First-principles data

According to DFT-PBEsol, the Ca contact on GaP(110) with 2 monolayers of Si in between has a log₁₀ D(E_midgap) of 13.57 per eV and cm² and an interfacial work of separation of 2.95 J/m2.